Formula & Symmetry & Functional & Remark & Result \\
\hline
WNi3Zn2 & No. 123 & optB88-vdW & - & volume of the conventional unit cell 75.02 Å³; number of atoms in the cell 6; volume per atom 12.50 Å³ \\
WTa & No. 65 & r2SCAN meta-GGA & - & volume of the conventional unit cell 66.87 Å³; number of atoms in the cell 4 \\
Nd2CoO4 & No. 139 & DFT (PBE) & - & volume of the conventional unit cell 178.0 Å³; number of formula units Z 2 \\
Fe3Ga & No. 139 & r2SCAN meta-GGA & doubtful: it relaxed to a cell whose proportions differ from the given one's by over 8% & volume of the conventional unit cell (8 atoms) 97.10 Å³ \\
La6BiO12 & No. 148 & r2SCAN meta-GGA & - & volume of the conventional unit cell (hexagonal axes, 57 atoms) 944.4 Å³ \\
ScTaCo4Ga2 & No. 187 & HSE06 hybrid DFT & doubtful & volume of the conventional unit cell (Z = 1) 117.9 Å³ \\
V4Zr & No. 87 & r2SCAN meta-GGA & - & volume of the conventional unit cell 152.6 Å³; number of formula units Z 2 \\
CrCo5 & No. 123 & DFT (PBEsol) & - & volume of the conventional unit cell (Z = 1) 62.08 Å³ \\
Ba16CeHf7O32 & No. 123 & PBE0 & - & volume of the conventional unit cell 948.1 Å³; number of atoms in the cell 56; volume per atom 16.93 Å³ \\
Pt3Mg3ZnSn & No. 25 & PET-OMat-S (machine-learned potential) & - & volume of the conventional unit cell 137.9 Å³; number of formula units Z 1 \\
V4W3 & No. 166 & r2SCAN meta-GGA & - & volume of the conventional unit cell (hexagonal axes, Z = 3) 301.6 Å³; volume per atom 14.36 Å³ \\
InGa3Al4Sb4As4 & No. 1 & DFT (PBEsol) & - & volume of the conventional unit cell 423.5 Å³; number of atoms in the cell 16 \\